Calculated properties

r2SCAN meta-GGA run on PrMg12 intermetallic (I4/mmm) finished: incompressibility = 41 GPa
vdW-DF-cx run on SrCaNb2O6 (strontium calcium niobium oxide) (P4/mmm), 1/1 SL (remark: doubtful: it includes the strain energy of another functional's geometry) finished: formation enthalpy = -3.09 eV atom⁻¹
DFT-LDA run on gallium antimonide (R-3m) finished: formation enthalpy = -0.06 eV atom⁻¹ [experimental value: GaSb (zincblende, F-43m): formation enthalpy -44 kJ/mol, or -0.228 eV/atom (298 K)]
PBEsol, Reuss's bound at 300 K, on the crystal relaxed again in that run on cobalt triphosphide (Im-3) finished: incompressibility = 162 GPa [experimental value: bulk modulus 152 GPa (skutterudite)]